Computed values

B$_{2}$N$_{4}$Sr$_{3}$ (Immm) / r2SCAN meta-GGA / energy separation between the two highest valence bands 0.73 eV
silver bismuth platinum sulfide (AgBiPtS$_{3}$) (P2$_{1}$2$_{1}$2$_{1}$) / r2SCAN meta-GGA / energy separation between the two highest valence bands 0.14 eV
Tl2Ge2S5 (C2/c) / r2SCAN+rVV10 / energy separation between the two highest valence bands 0.06 eV
C$_{4}$H$_{10}$Cl$_{2}$GaN (P2$_{1}$/c) / r2SCAN+rVV10 / energy separation between the two highest valence bands 0.00 eV
C$_{20}$H$_{13}$IO$_{2}$S (P-1) / r2SCAN+rVV10 / energy separation between the two highest valence bands 0.00 eV
Sr4AsS2Cl (I4/mmm) / r2SCAN+rVV10 / energy separation between the two highest valence bands 0.00 eV
HSSc (P-6m2) / r2SCAN meta-GGA / energy separation between the two highest valence bands 1.68 eV
potassium rhodium telluride (KRhTe$_{2}$) (R-3m) / r2SCAN+rVV10 / energy separation between the two highest valence bands 0.00 eV
TlAg2IrCl6 (R-3) / r2SCAN+rVV10 / energy separation between the two highest valence bands 0.04 eV
LiAc4AuO8 (Cmmm) / r2SCAN meta-GGA / energy separation between the two highest valence bands 0.00 eV
Mg4NF5 (C2/m) / r2SCAN meta-GGA / energy separation between the two highest valence bands 1.33 eV
C8H16Cl2N2OPtS (P-1) / r2SCAN+rVV10 / energy separation between the two highest valence bands 0.07 eV